Computed values

GdLuO3 (Pnma) was studied in r2SCAN+U, at the ground state's structure, where its estimated depth of Ce³⁺'s 5d level below the conduction band equals 0.41 eV. M-type gadolinium tantalate (C2/c) was studied in PBEsol, at the ground state's structure, where its estimated depth of Ce³⁺'s 5d level below the conduction band equals 0.16 eV.